DFT results

According to HSE06+D3(BJ), AuGaSeTe (R3m) (remark: doubtful: it relaxed to a cell whose proportions differ from the given one's by over 8%) has a calculated band gap of 0.00 eV.
According to HSE06, Y2HfSe5 (Pnma, #62) has a calculated band gap of 1.63 eV.